Calculated properties

SiSeS in Ima2, p-type conduction | HSE06 + spin-orbit coupling | thermopower at 300 K for a doping level of 1e+18 cm⁻³ 644 uV/K | thermopower at 300 K for a doping level of 1e+19 cm⁻³ 446 uV/K | thermopower at 300 K for a doping level of 1e+20 cm⁻³ 251 uV/K | thermopower at 300 K for a doping level of 1e+21 cm⁻³ 75 uV/K
Sc2TiO5 in Cmc21, holes | HSE06 + spin-orbit coupling | thermopower at 300 K for a doping level of 1e+18 cm⁻³ 605 uV/K | thermopower at 300 K for a doping level of 1e+19 cm⁻³ 408 uV/K | thermopower at 300 K for a doping level of 1e+20 cm⁻³ 222 uV/K | thermopower at 300 K for a doping level of 1e+21 cm⁻³ 86 uV/K
elpasolite-type AlNaRb₂F₆, CB electrons | r²SCAN + spin-orbit coupling | thermopower at 300 K for a doping level of 1e+18 cm⁻³ -403 uV/K | thermopower at 300 K for a doping level of 1e+19 cm⁻³ -212 uV/K | thermopower at 300 K for a doping level of 1e+20 cm⁻³ -68 uV/K
two-layer pseudowollastonite (calcium metasilicate), CB electrons | r²SCAN + spin-orbit coupling | thermopower at 300 K for a doping level of 1e+18 cm⁻³ -400 uV/K | thermopower at 300 K for a doping level of 1e+19 cm⁻³ -210 uV/K | thermopower at 300 K for a doping level of 1e+20 cm⁻³ -66 uV/K